When CuMo$_3$O$_{10}$·H$_2$O (Pnma) is calculated with r2SCAN+U, the unit-cell volume (Z = 4) is 837.8 Å³.
When Ba$_2$Sr$_2$CaO$_5$ (Cm) is calculated with SevenNet-l3i5 (machine-learned potential), the unit cell volume is 376.0 Å³ and the number of atoms in the cell is 20.
We ran MS0 on Li$_7$Zn (Fm$\bar{3}$m) and found that its conventional cell volume is 556.4 Å³ and its number of atoms in the cell is 32.
We ran PET-OMat-S (machine-learned potential) on NaAsS$_2$ (C2/c) and found that its unit cell volume (16 atoms) is 375.0 Å³.
When Ti$_2$V$_2$CN (C2/m) is calculated with MACE-MPA-0 (machine-learned potential), the volume of the unit cell (24 atoms) is 282.2 Å³.
We ran GGA-PBE on hcp Tb (P63/mmc) and found that its unit cell volume (2 atoms) is 64.90 Å³ and its volume per atom is 32.45 Å³.
We ran GGA-PBE on Ca2TiSnO6 (Amm2) and found that its cell volume V is 279.1 Å³ and its number of atoms in the cell is 20.
When YSc2N3 (P21/m) is calculated with r2SCAN+SOC, the volume of the conventional unit cell (Z = 2) is 149.8 Å³.
We ran HSE on Cu3AgSi2Se6 (P1) and found that its unit cell volume (12 atoms) is 264.1 Å³.
We ran r²SCAN on Sc2ZrNi4Ge2Si2 (Immm) and found that its unit cell volume (Z = 2) is 319.4 Å³.
When CoIr$_3$Ga$_{12}$ (Amm2) is calculated with GGA-PBEsol, the unit cell volume is 540.0 Å³, the number of atoms in the cell is 32 and the volume per atom is 16.87 Å³.
We ran r²SCAN on Pa4C3 (R-3m) and found that its unit cell volume (hexagonal axes, 21 atoms) is 369.6 Å³.
We ran PET-OMAD-S (machine-learned potential) on Cd4SeTeS2 (Amm2, #38) and found that its volume of the conventional unit cell is 444.4 Å³ and its number of formula units Z is 2.
We ran MACE-MPA-0 (machine-learned potential) on CsLiCdF$_4$ (P4/mmm) and found that its volume of the unit cell is 151.4 Å³, its number of atoms in the cell is 7 and its volume per atom is 21.63 Å³.
We ran DFT-LDA on NaS (P63/mmc) and found that its cell volume (4 atoms) is 100.9 Å³ and its volume per atom is 25.22 Å³.
When Cd$_5$STe$_4$ (I4/mmm) is calculated with PET-OMAD-S (machine-learned potential), the cell volume V (20 atoms) is 514.4 Å³ and the volume per atom is 25.72 Å³.